With r2SCAN meta-GGA, we obtain for RbHf2W3N6 (P-6m2) a unit cell volume (Z = 1) of 138.6 Å³. Calculations on SrNi3 (#166) with r2SCAN meta-GGA yield a unit cell volume (hexagonal axes, Z = 3) of 215.4 Å³ and a volume per atom of 17.95 Å³. Calculations on CaGe (#63) with r2SCAN meta-GGA yield a unit cell volume of 197.0 Å³ and a number of formula units Z of 4. With r2SCAN meta-GGA, we obtain for CsMg4Bi3 (P4/mmm) a unit cell volume of 270.5 Å³ and a number of formula units Z of 1. With r2SCAN+D3(BJ), we obtain for Pt3Se4Te2 (#8) a unit cell volume of 395.7 Å³ and a number of formula units Z of 2. With r2SCAN meta-GGA, we obtain for TaNbW2 (#71) a unit cell volume of 133.9 Å³ and a number of formula units Z of 2. Calculations on MgSc2SnN4 (#121) with HSE06 hybrid DFT yield a unit cell volume (Z = 2) of 226.9 Å³ and a volume per atom of 14.18 Å³. Calculations on SrNi2Cd (#166) with r2SCAN meta-GGA yield a unit cell volume (hexagonal axes, 12 atoms) of 256.8 Å³. With DFT (PBEsol), we obtain for HfTiS4 (Imma) a unit cell volume of 489.4 Å³ and a number of atoms in the cell of 24. Calculations on TlCuO (#67) with DFT (PBEsol) yield a unit cell volume of 227.0 Å³ and a number of atoms in the cell of 12. Calculations on Ba (Im-3m) with r2SCAN meta-GGA yield a unit cell volume of 130.3 Å³ and a number of atoms in the cell of 2. Calculations on Ge13Sn3 (#8) with DFT (PBE) yield a unit cell volume of 837.5 Å³ and a number of atoms in the cell of 32.